Compound & Symmetry & Theory & Result \\
\hline
SrAl2 & P4/nmm, no. 129 & r²SCAN & volume of the conventional unit cell (Z = 2) 157.6 Å³; volume per atom 26.26 Å³ \\
SrTiO3 & R-3, no. 148 & r²SCAN & cell volume V (hexagonal axes, Z = 6) 396.6 Å³; volume per atom 13.22 Å³ \\
KTlHg2F8 & P2/m, no. 10 & r²SCAN & conventional cell volume (12 atoms) 184.6 Å³; volume per atom 15.38 Å³ \\
LaSc2NO2 & P-3m1 & r²SCAN & volume of the unit cell (Z = 1) 77.41 Å³; volume per atom 12.90 Å³ \\